DFT results

Sc₂YN₃ (Immm) (absolute temperature 600 K) was studied in DFT (r2SCAN), where its phonon frequency at 50% of cumulative κ_lat (grain size 100 nm) equals 147 cm⁻¹ and its phonon frequency at 90% of cumulative κ_lat (grain size 100 nm) equals 373 cm⁻¹.